Computed values

Compound	Space group	System	Method	Remark	Result
Mg1.476Pd0.524Si	Fm-3m	randomly mixed alloy	r2SCAN	The cell didn't keep the structure that is given, since its atoms moved up to 1.1 Å from their sites, so its values are those of a distorted form	⟨Mg–Si⟩ bond length 2.74 Å; ⟨Pd–Si⟩ bond length 2.59 Å
Pd0.733Zn0.267Cu	Pm-3m	randomly mixed alloy	r2SCAN	The cell didn't keep the structure that is given, since its atoms lie 0.32 Å (rms) from their sites and it was strained by 10%, so its values are those of a distorted form	⟨Pd–Cu⟩ bond length 2.62 Å; ⟨Zn–Cu⟩ bond length 2.61 Å
As1.5Ni0.5Se3	P21/c	random alloy	r²SCAN+rVV10	The cell didn't keep the structure that is given, since its atoms moved up to 0.9 Å from their sites, so its values are those of a distorted form	⟨As–Se⟩ bond length 2.52 Å; ⟨Ni–Se⟩ bond length 2.39 Å